| crystal | space group | system | theory | remark | result |
|---|---|---|---|---|---|
| ULi4O5 | I4/m, no. 87 | +0.75% biaxial strain in the (001) plane | MACE-MPA-0 (machine-learned potential) | - | volume 10.5 Å³ per atom |
| La6MoO12 | R-3 | holes | HSE06 with spin–orbit coupling | The holes are so heavy that they may hop rather than move in bands, which the calculation assumes | highest power factor over relaxation time (300 K) 16 ×10¹⁰ W/(m K² s); highest power factor over relaxation time (600 K) 17 ×10¹⁰ W/(m K² s); highest power factor over relaxation time (900 K) 15 ×10¹⁰ W/(m K² s) |
| Ca3AgAl3Ge2 | P-62m | (0001) surface, ending in Ca3Ag over Al3Ge2 | DFT-r2SCAN | - | work function 3.42 eV |
| TlMgFe2Cl8 | P-1 | - | r2SCAN+U+rVV10 | - | magnetisation 0.36 T; spin polarisation at Fermi level -100 % |
| K8Au2OSe | Cmmm | - | DFT-r2SCAN | - | electrons per atom (filled shells, K 3p) 5.9; band centre from the Fermi level (filled shells, K 3p) -15.39 eV; electrons per atom (filled shells, Au 5d) 9.9; band centre from the Fermi level (filled shells, Au 5d) -3.92 eV; electrons per atom (filled shells, O 2p) 5.4; band centre from the Fermi level (filled shells, O 2p) -1.70 eV |
| ZnNi3 | Cmmm, no. 65 | - | DFT-r2SCAN | - | calculated band gap 0.00 eV |
| In3Sc5Mg4S16 | P2, no. 3 | - | r2SCAN+rVV10 | - | volume 21.8 Å³ per atom |
| Rh4YLa2Ge3 | P-4m2, no. 115 | - | DFT-r2SCAN | - | shear modulus 36.0 GPa; Young's modulus 98.4 GPa; Poisson ratio 0.37; density 8.35 g/cm³; hydrostatic bulk modulus 122 GPa; universal anisotropy index 0.84 |
| Sr4SbAs | P4/mmm, no. 123 | - | DFT-PBEsol | - | energy of formation -0.86 eV per atom |
| Ir4Fe | I4/m, no. 87 | - | PBEsol+DMFT at 600 K with a fixed double counting, paramagnetic | - | paramagnet's gap by DMFT 0.0 eV; mass enhancement by DMFT 2.11; electronic heat capacity coefficient γ by DMFT, per formula unit 31.0 mJ/(mol K²); largest instantaneous local moment along one axis by DMFT 2.34 μB; paramagnet's largest lasting local moment along one axis by DMFT 1.65 μB |
| NbTl2KO4 | Pmn21, no. 31 | - | r2SCAN+rVV10 | - | energy of formation -1.93 eV per atom |
| Ti3MnS6 | R-3, no. 148 | - | DFT-r2SCAN | - | plasma frequency 2.29 eV; rms Fermi velocity 2.86 ×10⁵ m/s; resistivity times mean free path 28.3 ×10⁻¹⁶ Ω m²; lowest plasma frequency 1.22 eV; highest plasma frequency 2.68 eV; resistivity times mean free path along best axis 21.4 ×10⁻¹⁶ Ω m² |
| GdH3 | P63/mmc | 155Gd Mössbauer spectrum | DFT-r2SCAN | - | isomer shift against a source in SmPd3 (Gd) 0.53 mm/s; quadrupole coupling (Gd) 3.82 mm/s; field gradient Vzz (Gd) 8.67 ×10²¹ V/m²; field gradient's asymmetry (Gd) 0.01 |
| PtRhMg2 | Fm-3m, no. 225 | - | DFT-r2SCAN | - | plasma frequency 6.35 eV; rms Fermi velocity 8.32 ×10⁵ m/s; resistivity times mean free path 10.8 ×10⁻¹⁶ Ω m² |
| AlCd2Pd2 | I4/mmm, no. 139 | (001) facet | the study of adsorption in HSE06 (starting from r2SCAN's structures) | - | adsorption energy of O by HSE06 1.11 eV |
| RuMnTaSi | F-43m, no. 216 | - | DFT-HSE06 | - | calculated least direct gap 1.17 eV; calculated band gap with spin-orbit coupling 0.55 eV; calculated least direct gap with spin-orbit coupling 1.12 eV |